amorphous nickel-iridium-tantalum (67 at.% Ni, 22 at.% Ir and 11 at.% Ta) by r2SCAN (remark: a learned potential made the glass; some cells are partly ordered; this method failed its lab check) -> total thermal conductivity at 300 K 7.63 W/(m K), electronic thermal conductivity at 300 K 7.01 W/(m K), vibrational thermal conductivity at 300 K 0.61 W/(m K)
CaAl2La (Fm-3m) by LDA -> lowest optical phonon at the zone centre (negative if imaginary) 164.2 cm⁻¹
WCo3 (Pm-3m) by r2SCAN -> electrons per atom (filled shells, W 5d) 5.0, band centre from the Fermi level (filled shells, W 5d) -4.09 eV, electrons per atom (filled shells, Co 3d) 7.9, band centre from the Fermi level (filled shells, Co 3d) -2.40 eV
two-layer pseudowollastonite (CaSiO3) by r2SCAN -> rms displacement at 298 K (O, a) 0.102 Å, rms displacement at 298 K (O, b) 0.104 Å, rms displacement at 298 K (O, c) 0.096 Å
PdNiGe2 (P2_1/m), Ga at the Ge position (GaGe) (8-fold site), Ga doping level: 25% by vdW-DF-cx -> density of states within about 0.4 eV of the Fermi level 0.302 states/eV per atom
KZn4P3 (R-3m) by HSE06 + SOC -> undoped Seebeck coefficient (600 K) -363 μV/K, undoped Seebeck coefficient (900 K) -275 μV/K
Sr2Sn (Pnma), (111)-oriented surface by r2SCAN -> surface energy 0.60 J/m2
Mn3Co3Ga2 (R3m), double counting: fixed, bands: r2scan, kelvin: 600 by r2SCAN+DMFT at 600 K with a fixed double counting -> magnetic ions' share of the states at the poorer edge of the gap by DMFT, taken as 0 if there is no gap or a wide band sets it 0.00 %, mean lasting moment of the Mn atoms by DMFT 2.58 μB